## BaAlSn₃ (space group Cmcm)
r²SCAN results
single-crystal elastic constant C11: 68.4 GPa
single-crystal elastic constant C12: 20.7 GPa
single-crystal elastic constant C13: 53.1 GPa
single-crystal elastic constant C22: 85.8 GPa
single-crystal elastic constant C23: 24.7 GPa
single-crystal elastic constant C33: 61.8 GPa

## ordered Hf₀.₅Ti₀.₅Al₃ (space group P4/mmm)
r²SCAN results
CIELAB lightness L*: 74
CIE a*: -3
b* coordinate in CIELAB colour space: -2
chroma C*: 4

## Ti₅NbO₁₂ (space group C2/m)
r2SCAN+U results
magnetic moment: 0.1 μ_B/atom

## NbW₃S₆Se₂ (space group Imm2), Bi_Se, 1 in every 4 substituted
r2SCAN+D3(BJ) results
DOS near EF (about ±0.4 eV): 0.351 states/eV per atom

## breithauptite (NiSb) (space group P63/mmc)
r²SCAN results
energy below which phonons contribute half of the electrical resistivity at 77 K: 12 meV

## Ba2AgO3 (space group Immm)
r²SCAN results
formation energy: -2.0 eV/atom

## Pd₄TlSb₂As (space group Imm2)
r²SCAN results
per-atom electron population of the occupied Pd(4d) states: 9.3
normalized first moment of the occupied Pd 4d projected density of states about EF: -3.48 eV
per-atom electron population of the occupied Tl(6s) states: 1.6
normalized first moment of the occupied Tl 6s projected density of states about EF: -6.14 eV
per-atom electron population of the occupied Tl(6p) states: 1.7
per-atom electron population of the occupied Sb(5s) states: 1.6

## Y₄GeCBi (space group Cmcm)
r²SCAN results
worst-axis resistivity scaling figure of merit ρ0 × λ: 31.7 ×10⁻¹⁶ Ω m²

## Zr₆RuIn₂ (space group P6̄2m)
SevenNet-l3i5 (machine-learned potential) results
arithmetic mean of the Voigt and Reuss shear moduli: 12.14 GPa
Young's modulus (Voigt–Reuss–Hill average): 34.88 GPa
elastic stiffness coefficient c11: 107.1 GPa
elastic stiffness coefficient c12: 94.66 GPa
elastic stiffness coefficient c13: 83.03 GPa
elastic stiffness coefficient c33: 101.0 GPa

## Sc₂Te₁.₅Se₁.₅ (space group Fddd), statistically disordered mixed crystal
r2SCAN+rVV10 results
ΔH_mix: 22.4 meV per atom
mixing enthalpy interaction parameter: 0.149 eV per shared site
ρ: 4.97 g/cm³
unit-cell volume increase over the Vegard value: 0.3 %

## FrLiPbO₃ (space group P2₁/m)
r²SCAN results
E above hull: 12 meV per atom
ρ: 7.63 g/cm³
DFT+SOC formation energy: -1.386 eV/atom

## ThSi₂ (space group P6/mmm)
r²SCAN results
remark: metallic, and in good metals electrons carry most of the heat
Pugh ratio (K/G): 2.24
longitudinal speed of sound: 4.82 km/s
transverse acoustic velocity: 2.55 km/s
Debye-averaged speed of sound: 2.85 km/s
θD: 310 K
minimum lattice thermal conductivity: 0.74 W/(m K)

## TiSn₇O₁₆ (space group Immm), Cu_Sn
r2SCAN, against HSE06's band edges results
donor energy level below the bottom of the conduction band: 2.89 eV
acceptor transition level relative to the valence band maximum: 0.87 eV
depth of the defect's deepest level from the nearer band edge: 0.95 eV

## Sc₂Se₃ (space group R3̄)
r²SCAN results
maximum phonon frequency: 313 cm-1
ωLO,max at Γ: 313 cm-1
DOS-weighted average phonon frequency ωav: 163 cm-1
Debye temperature from the mean lattice vibrational frequency: 313 K
largest gap in the phonon spectrum: 0 cm-1
vibrational zero-point energy: 30.4 meV per atom

## Fr₄ZnBi₂ (space group C222₁)
r2SCAN+rVV10 results
volume per atom: 51 Å^3/atom

## melt-quenched amorphous Hf₁₈.₁₈Si₁₈.₁₈O₄₅.₄₅N₁₈.₁₈, Mo_Hf, site average
HSE results
remark: this method failed its lab check in oxides; a learned potential made the glass
(2+/1+) defect level above the top of the valence band: 1.01 eV
(2+/1+) defect level below the bottom of the conduction band: 3.38 eV
(1+/0) defect level above the top of the valence band: 1.81 eV
(1+/0) defect level below the bottom of the conduction band: 2.58 eV
(0/1-) defect level above the top of the valence band: 2.83 eV
(0/1-) defect level below the bottom of the conduction band: 1.56 eV

## La₂Ni₅Zn₅ (space group Pmmm)
r²SCAN results
interband contribution to ε2 at 3 eV: 14
interband contribution to ε2 at 5 eV: 6.5

## face-centered cubic Al (111)/tetragonal CuBSe₂ (110) stack
r2SCAN+rVV10 results
minimum interfacial distance: 2.24 Å
interface dipole potential: -0.571 eV

## FeGe₂ (space group P4₂/mnm)
r²SCAN results
shear elastic modulus: 66.9 GPa
Young's modulus (Y): 164 GPa
Poisson's ratio σ: 0.22
ρ: 6.71 g/cm³
hydrostatic bulk modulus: 98.5 GPa
universal anisotropy factor AU: 3.8
experimental value: FeGe2 (tetragonal, I4/mcm): density = 7.7 g/cm³

## SbAs₃ (space group R3m)
r2SCAN+rVV10 results
mean atoms-in-molecules (AIM) basin volume for Sb: 25.7 Å^3
mean atoms-in-molecules (AIM) basin volume for As: 23.2 Å^3

## Cs₃Au (space group C2/m)
r²SCAN results
shear elastic modulus: 1 GPa
Young's modulus (Y): 3 GPa

## CsPSSe2 (space group Immm), (110) surface, 11.4 Å film
HSE results
average distance from each atom to its closest neighbor: 2.454 Å
height difference between the highest and lowest nuclei in the film: 8.755 Å
minimum distance between any two atoms: 2.125 Å

## ordered AgSn₀.₅Si₀.₅S₂ (space group Pmn2₁)
r²SCAN results
me*: 0.67 m_e

## Ca2Nb2O7 (space group P21)
r²SCAN results
mean atoms-in-molecules (AIM) basin volume for Ca: 11.7 Å^3
mean atoms-in-molecules (AIM) basin volume for Nb: 9.2 Å^3
mean atoms-in-molecules (AIM) basin volume for O: 14.0 Å^3

## BaNiO3 (space group P63mc), +1.5% uniaxial strain along [11-20]
r²SCAN results
remark: doubtful
theoretical direct band gap: 1.718 eV

## NaCu4As2 (space group R-3m)
r²SCAN results
CIELAB lightness L*: 71
CIE a*: -4
b* coordinate in CIELAB colour space: -1
chroma C*: 4

## ScZrFe₂Si₂C (space group Cm)
r²SCAN results
per-atom electron population of the occupied Sc(3d) states: 1.9
normalized first moment of the occupied Sc 3d projected density of states about EF: -2.47 eV
per-atom electron population of the occupied Zr(4d) states: 3.1
normalized first moment of the occupied Zr 4d projected density of states about EF: -2.82 eV
per-atom electron population of the occupied Fe(3d) states: 7.0
normalized first moment of the occupied Fe 3d projected density of states about EF: -2.36 eV

## CsRbGeSe₂S (space group C2/m)
r2SCAN+rVV10 results
electron effective mass for density of states calculations: 1.2 m_e
effective conduction band density of states (300 K): 3.3e+19 per cm³
CB1–CB2 separation: 0.70 eV
hole effective mass mh*: 2.3 m_e
valence-band density-of-states effective mass: 2.7 m_e
valence band effective density of states Nv at 300 K: 1.1e+20 per cm³

## C₈H₉NSe (space group P1̄)
r2SCAN+D3(BJ) results
formation energy: -0.1 eV/atom

## Cu₂GeSe₃ (space group Cc)
r²SCAN results
per-atom electron population of the occupied Cu(3d) states: 9.8
band center ε_3d − E_VBM of occupied Cu states: -2.29 eV
per-atom electron population of the occupied Ge(4s) states: 1.4
band center ε_4s − E_VBM of occupied Ge states: -10.07 eV
per-atom electron population of the occupied Ge(4p) states: 2.2
per-atom electron population of the occupied Se(4p) states: 4.6

## TiMnAl₂ (space group Cmcm)
r²SCAN results
⟨q_Bader⟩(Ti): 1.22 e
⟨q_Bader⟩(Mn): -1.93 e
⟨q_Bader⟩(Al): 0.36 e

## Ag₂Al (space group Cmmm)
HSE results
minimum optical phonon frequency ω_min at the Γ point (imaginary modes negative): 71.82 cm-1